Sc2VCo3 in R-3m by r2SCAN meta-GGA => electron-phonon coupling parameter λep 0.30, relative contribution of the three lowest phonon branches to λ 20 %, Tc 0.00 K, Tc (anisotropic) 0.00 K, electronic heat capacity coefficient renormalised by electron-phonon coupling 13 mJ/(K² mol of formula units), electronic density of states N(EF) for both spin directions 0.68 per eV per atom
LaPO₄ in Pnma, orthorhombic by r2SCAN meta-GGA => energy above the convex hull 57 meV/atom, cohesive energy per atom 6.35 eV/atom, mass density 4.35 g/cc; vs experimental value: LaPO4 (monazite, P21/c): density 5.08 g/cm³ (calculated from cell)
BiRhO3 in Pnma, electrons by HSE06+SOC => (S²σ/τ)_max at T = 300 K subject to abs(S) ≥ 100 μV/K 11 ×10¹⁰ W/(m K² s)
HfTa2N in P4/nmm by r2SCAN meta-GGA (remark: metallic, and in good metals electrons carry most of the heat) => electronic thermal conductivity from the Wiedemann–Franz law at 300 K 21 W m⁻¹ K⁻¹, B/G 2.73, vl 4.69 km/s, transverse sound velocity 2.32 km/s, mean sound speed 2.61 km/s, TD 314 K, lower limit of lattice thermal conductivity 0.85 W m⁻¹ K⁻¹
cubic SnF₃ (100)/cubic silicon (100) by r2SCAN+rVV10 => minimum atom–atom distance between film and substrate 1.65 Å
Zn₃Cu₇La₂ in P2/m, monoclinic by r2SCAN meta-GGA => unscreened Drude plasma frequency ħω_p 4.57 eV, unscreened plasma energy (minimum over polarisation directions) 3.71 eV, lowest bulk plasmon energy 12.17 eV, −ε1/ε2 at 633 nm 1.4, solar absorptance αs (opaque) 30 %, T_lum (film thickness 10 nm) 43 %
3C-SiC, Al(Si)-P(Si) pair by HSE06 hybrid DFT => M_tot (q = 0) 0 μ_B
Ti2Zn5Sn in Pbam by r2SCAN meta-GGA => titanium 3d occupation number per atom 3.4, occupied Ti 3d band center relative to the Fermi level -1.41 eV, zinc 3d occupation number per atom 10, occupied Zn 3d band center relative to the Fermi level -7.42 eV, tin 5s occupation number per atom 1.6, occupied Sn 5s band center relative to the Fermi level -8.16 eV